[r²SCAN] LaMnC (P-1): C 2p electron count per atom (filled states) = 3.3, EF-referenced center of mass of the occupied C 2p partial DOS = -3.51 eV
[r²SCAN] Y2Ni5P3 (yttrium nickel phosphide) (#36): Y 4d electron count per atom (filled states) = 2.2, EF-referenced center of mass of the occupied Y 4d partial DOS = -2.95 eV, Ni 3d electron count per atom (filled states) = 8.9, EF-referenced center of mass of the occupied Ni 3d partial DOS = -2.27 eV, P 3p electron count per atom (filled states) = 3.9, EF-referenced center of mass of the occupied P 3p partial DOS = -4.90 eV
[r2SCAN+U] CuMnRhO6 (C2/c): O 2p electron count per atom (filled states) = 4.8, DOS-weighted average of E − E_VBM over occupied O 2p states = -3.33 eV
[r2SCAN+U] Cu2YBa2TlO7 (#123): Tl 6s electron count per atom (filled states) = 1.0, DOS-weighted average of E − E_VBM over occupied Tl 6s states = -5.13 eV, Tl 6p electron count per atom (filled states) = 0.8, DOS-weighted average of E − E_VBM over occupied Tl 6p states = -2.22 eV, Ba 5p electron count per atom (filled states) = 5.9, DOS-weighted average of E − E_VBM over occupied Ba 5p states = -10.71 eV